Computed values

We ran r2SCAN meta-GGA on Ca3Ag2Ga (P4/mmm) and found that its enthalpy of formation is -0.4 eV per atom.
When AgTe2 (Pnnm, no. 58) is calculated with r2SCAN+rVV10, the interband ε2 at 3 eV is 6.5 and the interband ε2 at 5 eV is 8.0.
When a nanosheet of PbSe2Sn (R3m, no. 160) (4-layer stack) is calculated with N12, the calculated VBM–CBM gap is 0.0 eV.
When GaInSe3 (C2/m, no. 12) is calculated with r2SCAN+rVV10, the Vzz at the In nucleus is 11.1 ×10²¹ V/m², the quadrupole asymmetry parameter for indium is 0.15, the magnitude of the In quadrupole coupling constant is 208 MHz, the highest In NQR frequency is 34.6 MHz, the Vzz at the Ga nucleus is 8.35 ×10²¹ V/m² and the quadrupole asymmetry parameter for gallium is 0.72.
When CaInRbTe3 (Cmcm, no. 63) is calculated with r2SCAN+rVV10, the magnitude of the Ca quadrupole coupling constant is 1.53 MHz, the highest Ca NQR frequency is 0.327 MHz, the Vzz at the In nucleus is -10.3 ×10²¹ V/m², the quadrupole asymmetry parameter for indium is 0.54, the magnitude of the In quadrupole coupling constant is 192 MHz and the highest In NQR frequency is 31.3 MHz.
When a (110) slab of AlAuS2 (P2/c, no. 13) (15.7 Å thick film) is calculated with DFT-LDA, the surface IP is 6.2 eV.
When amorphous Fe46B31Co13Ti10 is calculated with r2SCAN meta-GGA (remark: a learned potential made the glass; this method failed its lab check), the vibrational thermal conductivity at 300 K is 0.88 W/mK.
When PSc (P6_3/mmc, no. 194) (wurtzite input cell) is calculated with r2SCAN meta-GGA, the ρ_calc is 2.725 g cm⁻³, the avg. NN distance rNN is 2.606 Å, the a-axis length is 4.513 Å, the c lattice constant is 5.245 Å and the closest interatomic contact involving scandium is 2.606 Å. In the lab, PSc (Fm-3m) shows a density of 3.364 g/cm³ (X-ray).